Computed values

| compound | space group | system | functional | remark | result |
|---|---|---|---|---|---|
| monoclinic C2MgN2Se2 | P21/c, no. 14 | P = 1.5 GPa | rVV10 | - | computed lowest direct bandgap 2.788 eV |
| orthorhombic ordered Hg0.5Zn0.5Se | Pnma, no. 62 | - | r2SCAN+rVV10 | - | electric field gradient V_zz at Zn 6.39 ×10²¹ V/m²; Zn quadrupolar asymmetry parameter η_Q 0.44; absolute value of eQV_zz/h at the zinc nucleus 18.9 MHz; highest nuclear quadrupole resonance frequency of zinc 5.47 MHz |
| cubic ordered Cd0.25Zn0.75Se | P-43m, no. 215 | - | HSE06 | - | cell volume per atom 24.5 Å3/atom |
| Ca2LuTaO6 | P21/c | - | r2SCAN shifted to the HSE06 gap | - | refractive index extrapolated to infinite wavelength 1.97; ε_inf 3.88; index of refraction at 589 nm 2.01; Δn (long-wavelength limit) 0.017; double refraction for 589 nm light 0.018; Abbe value 40 |
| (100)-oriented monoclinic LuBN2 surface | P21, no. 4 | - | r2SCAN | - | E_vac − E_VBM 5.74 eV |
| orthorhombic ordered AgGe0.5Si0.5Te2 | Fmm2, no. 42 | - | r2SCAN + SOC | The undoped crystal's own electrons and holes change the coefficient by 10 μV/K or more up to 10¹⁸ per cm³ at 300 K, up to 10¹⁹ at 600 K and up to 10²⁰ at 900 K, and the second set's often at heavier doping and lower temperature too. Those values, of which some even have their sign reversed, hang on the gap, and on giving electrons and holes the same relaxation time. r2SCAN usually makes a gap too narrow. HSE06 gives these bands a gap of 0.41 eV | σ_cc/τ at zero doping and T = 300 K 0.092 ×10¹⁸ per Ω m s; σ_cc/τ at zero doping and T = 600 K 0.62 ×10¹⁸ per Ω m s; σ_cc/τ at zero doping and T = 900 K 1.5 ×10¹⁸ per Ω m s |
| Y2Mo3Si4 | P21/c | (001) surface, ending in half a plane of Mo over Y | r2SCAN | - | surface energy σ 2.17 J/m^2 |
| trigonal GaSiO3 | P-31m, no. 162 | - | Slack's formula on r2SCAN's elastic constants | - | lattice thermal conductivity estimated with the Slack equation at 300 K 12.1 W/(m·K) |
| a-GeSiSbTeS (atomic ratio Ge:Si:Sb:Te:S = 32:20:5:31:12) | - | - | r2SCAN+D3 | a learned potential made the glass | ΔE_f -0.001 eV per atom |
| hexagonal CeCu2Al3 | P6/mmm, no. 191 | - | r2SCAN | - | Ce 5d PDOS per atom integrated over occupied states 2.5; centre of gravity of the occupied Ce 5d states with respect to the Fermi energy -2.45 eV; Ce 4f PDOS per atom integrated over occupied states 1.1; centre of gravity of the occupied Ce 4f states with respect to the Fermi energy -0.33 eV; Cu 3d PDOS per atom integrated over occupied states 9.7; centre of gravity of the occupied Cu 3d states with respect to the Fermi energy -3.81 eV |
| trigonal YRhTeO6 | P-31c, no. 163 | - | r2SCAN | - | average on-site force constant of Y 179 N/m; average on-site force constant of Rh 560 N/m; average on-site force constant of Te 688 N/m; average on-site force constant of O 235 N/m |
| ZnSnO3 | Pnma | - | r2SCAN | - | DOS effective mass m_d* of the conduction band 0.21 mₑ; effective density of states in the conduction band at 300 K 2.5e+18 cm⁻³; energy separation to the next conduction band 3.29 eV; effective mass of a hole (m*_h) 4.9 mₑ; hole density-of-states effective mass 10 mₑ; 300 K effective density of valence-band states N_V 8.5e+20 cm⁻³ |